Calculated properties

We ran r2SCAN with HSE06 band edges on a H interstitial (Hᵢ) in WLu₂O₆ (space group No. 19) and found that its unpaired electrons (charge +1) is 0.00, its unpaired electrons (charge 0) is 1 and its unpaired electrons (charge -1) is 0.00. We ran r2SCAN with HSE06 band edges on Zn vacancy in MgZn7O8 (space group Cm) (site 2a at 0.09 0 0.67) and found that its unpaired electrons (charge -1) is 1 and its unpaired electrons (charge -2) is 0.00. When a Mn interstitial (Mnᵢ) in molybdenite (molybdenum disulfide) (space group No. 194) is calculated with r2SCAN+rVV10 with HSE06 band edges, the unpaired electrons (charge +2) is 5, the unpaired electrons (charge +1) is 4 and the unpaired electrons (charge -2) is 1. We ran r2SCAN with HSE06 band edges on a native Zn interstitial (Znᵢ) in tetragonal zinc fluoride and found that its unpaired electrons (charge +2) is 0.00, its unpaired electrons (charge +1) is 1 and its unpaired electrons (charge 0) is 0.00.